First-principles data

When tetragonal Y4N3 in I4/mmm is calculated with r²SCAN, the unit cell volume is 237.7 Å³ and the number of atoms in the cell is 14. When Heusler InNi2Zr in Fm-3m is calculated with GGA-PBEsol, the unit cell volume is 242.0 Å³ and the number of formula units Z is 4. We ran HSE06 on Ba2In2O5 in C2/m and found that its unit cell volume is 309.8 Å³ and its number of atoms in the cell is 18. We ran GGA-PBEsol on monoclinic CuAuCs4As2 in C2/m and found that its conventional cell volume (Z = 2) is 543.1 Å³. When OsAl2 in I4/mmm is calculated with GGA-PBE, the unit cell volume is 84.54 Å³ and the number of atoms in the cell is 6. We ran r²SCAN on tetragonal AlCuSc2 in P4/mmm and found that its cell volume V (4 atoms) is 72.85 Å³. We ran rVV10 on C20H14N2O8 in P-1 and found that its unit cell volume (Z = 1) is 419.3 Å³. We ran PET-OMAD-S (machine-learned potential) on orthorhombic Pb4Pd4La3 in Immm (remark: doubtful: it relaxed to a cell whose proportions differ from the given one's by over 8%) and found that its cell volume (Z = 2) is 535.5 Å³. We ran EAM (force field) on trigonal Pt3Co3Mo4 in P3m1 and found that its unit cell volume (Z = 1) is 142.6 Å³. When tetragonal AlGa5Zr4 in P4/m is calculated with r²SCAN, the unit-cell volume is 184.0 Å³, the number of atoms in the cell is 10 and the volume per atom is 18.40 Å³. When B2 CuSc in Pm-3m is calculated with r²SCAN, the volume of the conventional unit cell (Z = 1) is 33.96 Å³. When tetragonal CuBa2NaO4 in P4/mmm is calculated with r²SCAN, the cell volume is 127.4 Å³ and the number of formula units Z is 1. When AgCaYF6 in P3 is calculated with WC, the unit cell volume (Z = 1) is 111.7 Å³ and the volume per atom is 12.41 Å³. We ran r²SCAN on triclinic ZnCu2O4 in P-1 and found that its unit-cell volume is 285.0 Å³ and its number of formula units Z is 4. When tetragonal FeWTa2 in P4/mmm is calculated with MACE-MPA-0 (machine-learned potential), the unit-cell volume is 63.31 Å³ and the number of formula units Z is 1. When TaSn2S2Se4 in C2/m is calculated with rev-vdW-DF2, the volume of the unit cell (18 atoms) is 438.4 Å³. We ran HSE06 on orthorhombic BiLa2SbO4Te2 in Amm2 and found that its volume of the unit cell (20 atoms) is 411.4 Å³. We ran r2SCAN+SOC on Li3AuCl4 in R3m and found that its volume of the conventional unit cell (hexagonal axes) is 514.6 Å³ and its number of atoms in the cell is 24. When Sr3Pd4Sb4 in Immm is calculated with r2SCAN+rVV10, the volume of the conventional unit cell is 553.7 Å³ and the number of formula units Z is 2. We ran PET-OMat-S (machine-learned potential) on tetragonal Zn2HgTe3 in I-4m2 and found that its conventional cell volume (12 atoms) is 382.1 Å³. When rhombohedral PaSc3Na3Se8 in R-3m is calculated with r2SCAN+rVV10, the volume of the unit cell (hexagonal axes, 45 atoms) is 1112 Å³ and the volume per atom is 24.71 Å³. When tetragonal In5CoTm in P4/mmm is calculated with GGA-PBE, the unit cell volume (Z = 1) is 156.5 Å³ and the volume per atom is 22.35 Å³. When PtPdSb4 in Fd-3m is calculated with r²SCAN, the unit cell volume is 2293 Å³ and the number of formula units Z is 16. We ran PET-OMat-S (machine-learned potential) on tetragonal Fe2BaPAs in I4mm and found that its cell volume V (10 atoms) is 191.5 Å³.